r2SCAN predicts that Na$_{3}$Hg$_{2}$IrO$_{6}$ in C2/m, monoclinic has an energy above the hull (EAH) of 49 meV/atom, a crystal binding energy relative to isolated atoms of 3.42 eV per atom, a N(E$_{F}$) of 0.04 per eV per atom, a band value of the electronic specific heat coefficient of 1.2 mJ/(mol K²), a ρ$_{calc}$ of 8.07 g cm⁻³ and a formation energy E$_{f}$ calculated with spin–orbit coupling (SOC) of -1.064 eV per atom. PBEsol+DMFT gives Co$_{2}$Ni in I4/mmm, tetragonal a Sommerfeld coefficient γ of 56.55 mJ/(mol K²). PBEsol+DMFT predicts that CaIrFeGe$_{2}$ in I-4m2, tetragonal has a Sommerfeld coefficient γ of 17.010 mJ/(mol K²). r2SCAN predicts that BaPtSi in P213 has a gravimetric heat capacity (T = 300 K) of 0.197 J g⁻¹ K⁻¹ and an electronic contribution to the heat capacity of 0.6 J/(mol K). PBEsol+DMFT gives Fe$_{2}$Se$_{3}$ in R-3, rhombohedral (at the lattice parameters of Fe$_{2}$S$_{3}$) a Sommerfeld coefficient γ of 19.930 mJ/(mol K²). r2SCAN predicts that a-Ni$_{0.65}$Zn$_{0.35}$ (remark: a learned potential made the glass; some cells are partly ordered) has a N(E$_{F}$) of 0.88 per eV per atom and a γ$_{bare}$ of 2.5 ×10⁻⁴ k_B/K per atom. r2SCAN gives Ac2WMoN6 in P4mm an energy above the hull (EAH) of 22 meV/atom, a crystal binding energy relative to isolated atoms of 6.06 eV per atom, a N(E$_{F}$) of 0.11 per eV per atom, a band value of the electronic specific heat coefficient of 2.5 mJ/(mol K²), a ρ$_{calc}$ of 9.91 g cm⁻³ and a formation energy E$_{f}$ calculated with spin–orbit coupling (SOC) of -1.112 eV per atom. PBEsol+DMFT gives RhSi in C2/m, monoclinic a Sommerfeld coefficient γ of 0.986 mJ/(mol K²). r2SCAN gives NbPd$_{2}$Cu in I4/mmm, tetragonal an energy above the hull (EAH) of 40 meV/atom, a crystal binding energy relative to isolated atoms of 4.92 eV per atom, a N(E$_{F}$) of 0.51 per eV per atom, a band value of the electronic specific heat coefficient of 4.84 mJ/(mol K²) and a ρ$_{calc}$ of 10.5 g cm⁻³. PBEsol+DMFT gives VNi2Al in Fm-3m a Sommerfeld coefficient γ of 11.380 mJ/(mol K²). Experimentally, VNi2Al (Fm-3m) has a Sommerfeld coefficient of 14.168 mJ/(mol K²) (Heusler). r2SCAN predicts that Sc$_{6}$Pd$_{5}$Sb in Cmmm, orthorhombic has an energy above the hull (EAH) of 57 meV/atom, a crystal binding energy relative to isolated atoms of 4.82 eV per atom, a N(E$_{F}$) of 0.45 per eV per atom, a band value of the electronic specific heat coefficient of 12.7 mJ/(mol K²), a ρ$_{calc}$ of 6.83 g cm⁻³ and a formation energy E$_{f}$ calculated with spin–orbit coupling (SOC) of -0.884 eV per atom. r2SCAN predicts that SrLaPd$_{4}$In$_{2}$ in P-6m2, hexagonal has an energy above the hull (EAH) of 14 meV/atom, a crystal binding energy relative to isolated atoms of 4.13 eV per atom, a N(E$_{F}$) of 0.46 per eV per atom, a band value of the electronic specific heat coefficient of 8.72 mJ/(mol K²) and a ρ$_{calc}$ of 8.03 g cm⁻³. r2SCAN gives Y$_{8}$NiSn$_{2}$ in C2/m, monoclinic an energy above the hull (EAH) of 113 meV/atom, a crystal binding energy relative to isolated atoms of 4.39 eV per atom, a N(E$_{F}$) of 0.78 per eV per atom, a band value of the electronic specific heat coefficient of 20.1 mJ/(mol K²), a ρ$_{calc}$ of 5.40 g cm⁻³ and a formation energy E$_{f}$ calculated with spin–orbit coupling (SOC) of -0.382 eV per atom. r²SCAN+rVV10 predicts that CuHg$_{2}$AlSe$_{4}$ in I-4, tetragonal has an isochoric molar heat capacity at 50 K of 84.0 J/(mol K), an isochoric molar heat capacity at 100 K of 139.2 J/(mol K), an isochoric molar heat capacity at 200 K of 177.6 J/(mol K), an isochoric molar heat capacity at 298 K of 188.8 J/(mol K), an isochoric molar heat capacity at 600 K of 196.8 J/(mol K) and an isochoric molar heat capacity at 1000 K of 198.4 J/(mol K). r2SCAN predicts that Y$_{3}$NiPt$_{2}$ in P2$_{1}$/m, monoclinic has an energy above the hull (EAH) of 0.0 meV/atom, a crystal binding energy relative to isolated atoms of 5.76 eV per atom, a N(E$_{F}$) of 0.63 per eV per atom, a band value of the electronic specific heat coefficient of 9.00 mJ/(mol K²), a ρ$_{calc}$ of 9.21 g cm⁻³ and a formation energy E$_{f}$ calculated with spin–orbit coupling (SOC) of -1.008 eV per atom. PBEsol+DMFT predicts that Fe$_{3}$Ge$_{5}$Se$_{2}$Te$_{6}$ in Cm, monoclinic has a Sommerfeld coefficient γ of 66.32 mJ/(mol K²). PBEsol+DMFT gives VAl in Cmmm, orthorhombic a Sommerfeld coefficient γ of 3.700 mJ/(mol K²). r2SCAN gives Ti$_{2}$GaSi in Amm2, orthorhombic an energy above the hull (EAH) of 43 meV/atom, a crystal binding energy relative to isolated atoms of 4.86 eV per atom, a N(E$_{F}$) of 0.51 per eV per atom, a band value of the electronic specific heat coefficient of 4.84 mJ/(mol K²) and a ρ$_{calc}$ of 5.17 g cm⁻³. r2SCAN gives Mg3Cu3Ga8 in Immm an energy above the hull (EAH) of 31 meV/atom, a crystal binding energy relative to isolated atoms of 2.95 eV per atom, a N(E$_{F}$) of 0.20 per eV per atom, a band value of the electronic specific heat coefficient of 6.7 mJ/(mol K²) and a ρ$_{calc}$ of 5.98 g cm⁻³. r2SCAN gives ordered Hf$_{0.5}$Zr$_{0.5}$O$_{2}$ in I4$_{1}$md, tetragonal a phonon entropy at 50 K of 4.5 J/(mol K), a phonon entropy at 100 K of 15.3 J/(mol K), a phonon entropy at 200 K of 39.0 J/(mol K), a phonon entropy at 298 K of 59.1 J/(mol K), a phonon entropy at 600 K of 103.8 J/(mol K) and a phonon entropy at 1000 K of 140.1 J/(mol K). r²SCAN+DMFT at 600 K with a fixed double counting gives Y$_{3}$Ni$_{2}$Si$_{2}$ in Immm, orthorhombic a DMFT magnetic-ion character of the band-edge states (lesser of the two edge values, 0 if there is no gap or a broad band defines it) of 0.00 % and an electronic heat capacity coefficient by DMFT of 11.13 mJ/(mol K²). r2SCAN predicts that Zr$_{10}$Ge$_{6}$C in P-31m, trigonal has an energy above the hull (EAH) of 0.0 meV/atom, a crystal binding energy relative to isolated atoms of 6.11 eV per atom, a N(E$_{F}$) of 0.41 per eV per atom, a band value of the electronic specific heat coefficient of 16.5 mJ/(mol K²) and a ρ$_{calc}$ of 7.12 g cm⁻³. r²SCAN+U+rVV10 gives InVI$_{4}$ in C2/m, monoclinic an energy above the hull (EAH) of 52 meV/atom, a N(E$_{F}$) of 0.25 per eV per atom, a band value of the electronic specific heat coefficient of 3.48 mJ/(mol K²), a ρ$_{calc}$ of 5.24 g cm⁻³ and a formation energy E$_{f}$ calculated with spin–orbit coupling (SOC) of -0.614 eV per atom. r2SCAN predicts that TaNbGe$_{2}$As$_{2}$ in P4mm, tetragonal has an energy above the hull (EAH) of 28 meV/atom, a crystal binding energy relative to isolated atoms of 5.10 eV per atom, a N(E$_{F}$) of 0.29 per eV per atom, a band value of the electronic specific heat coefficient of 4.08 mJ/(mol K²), a ρ$_{calc}$ of 9.28 g cm⁻³ and a formation energy E$_{f}$ calculated with spin–orbit coupling (SOC) of -0.447 eV per atom.